Calculated properties

W₅Ta₇ [Cmmm], neutral antisite Ta on the W sublattice (Ta_W) (next to 8 Ta), simulation box of 24 atoms
functional: mBEEF
near-Fermi-level density of states (DOS, window half-width ≈ 0.4 eV): 0.865 states/eV per atom

SnInI₂Br [Cm]
functional: GGA-PBEsol
lowest zone-centre optic mode frequency (negative when imaginary): 15.08 cm^-1

PdZn2In [Cmcm]
functional: r²SCAN
In 5p orbital occupancy per atom: 2.6
occupied In 5p band center relative to the Fermi level: -3.55 eV

Pt₂RhFe [Cmmm]
functional: r²SCAN
unscreened plasma frequency: 6.48 eV
RMS Fermi velocity: 5.26 ×10⁵ m/s
bulk resistivity × electron mean free path: 6.89 ×10⁻¹⁶ Ω m²
minimum plasma frequency: 5.90 eV
largest intraband plasma frequency: 7.37 eV
product of resistivity and electron mean free path along the most favourable axis: 5.18 ×10⁻¹⁶ Ω m²

thallium cobaltinitrite [Fm3̄]
functional: HSE
high-frequency dielectric constant: 3.59
optical index n: 1.89
optical anisotropy Δn: 0.000
reflectivity below the band gap: 0.095
optical polarizability: 34.0 Å³ per formula unit

ReO3 on c-BN(001)
functional: r²SCAN
interface energy E_int: -3.58 J/m²

Zr4PdPt [P4/mmm]
functional: r²SCAN
E_form: -0.6 eV/atom

PuCdBaO₅ [C2/c]
functional: r²SCAN
Pu spin moment magnitude (with SOC): 1.82 μB

Y3Fe2Si3 [Cmcm]
functional: r²SCAN
density of states at the Fermi energy: 0.38 per eV per atom

Al₂Au₃PdZr₂ [P3m1]
functional: GGA-PBEsol
calculated energy band gap: 0.0 eV

Mn₂CeI₈ [C2/m]
functional: r2SCAN+U+rVV10
largest sphere-integrated spin magnetic moment: 4.49 μB

barium sulfate [I4̄2m]
functional: r²SCAN
calculated energy band gap: 6.3 eV

BiCuS [P1]
functional: r²SCAN
DOS(EF) (with SOC): 0.19 per eV per atom

LaPt3In2 [Pnma]
functional: r²SCAN
E_form: -0.9 eV/atom

1T-niobium diselenide
functional: LDA (VWN)
remark: doubtful: it includes the strain energy of another functional's geometry
E − E_2H: 22.77 meV atom⁻¹

NiVAs [Pnma]
functional: r²SCAN
As 4p orbital occupancy per atom: 3.9
occupied As 4p band center relative to the Fermi level: -5.16 eV

a-Ge₄₀Sb₂₀Se₄₀
functional: r2SCAN with HSE06's shift
remark: a learned potential made the glass; this method failed a lab check: Tauc gap, between like materials
calculated E_Tauc: 0.579 eV

ScRbTe₂ [R3̄m]
functional: AM05
Debye temperature derived from elastic moduli: 200.1 K

Rb₂Cs₃Br₅ [C2/m]
functional: r2SCAN+rVV10
E(VB) − E(VB−1): 0.00 eV

In₃Au₂Ca₃ [P6̄2m]
functional: r²SCAN
modulus of rigidity: 22.5 GPa
E-modulus: 58.8 GPa
negative ratio of transverse to axial strain: 0.30
ρ: 7.03 g/cm^3
bulk modulus −V(∂P/∂V): 48.6 GPa
A^U: 0.68

Lu₂Ca [Fd3̄m]
functional: r²SCAN
CIE 1976 lightness: 80
redness (a*): 4
colour coordinate b*: -6
chroma C*: 7

Ca₃SeO₆ [P2₁/c]
functional: r2SCAN shifted to the HSE06 gap
static refractive index n(0): 1.84
high-frequency dielectric constant: 3.39
n(589 nm): 1.87
zero-frequency electronic birefringence Δn(0): 0.014
Δn at 589 nm: 0.015
constringence: 49

Ba₂C₂Br [C2/c]
functional: vdW-DF-cx
cell volume per atom: 27 Å³/atom

Sc2Bi [P4/nmm]
functional: r²SCAN
modulus of rigidity: 40.6 GPa
E-modulus: 101 GPa
negative ratio of transverse to axial strain: 0.25
ρ: 6.74 g/cm^3
bulk modulus −V(∂P/∂V): 67.8 GPa
A^U: 0.43